Computed values

SnPbNi₃ in R-3m, #166 by PBE -> unit cell volume (hexagonal axes, 30 atoms) 494.4 Å³
FeLi₁₅O₇N in Cm, #8 by r2SCAN -> cell volume V 391.2 Å³, number of formula units Z 2